| Formula | Symmetry | Method | Result |
|---|---|---|---|
| TiGeTe4 | Cmc21 | r²SCAN+D4 | barrier to sliding 4.57 meV/Å²; barrier to sliding, at the harder gap if there are two 4.57 meV/Å² |
| orthorhombic CrSCl | Pmmn | r²SCAN+rVV10 | barrier to sliding 6.01 meV/Å² |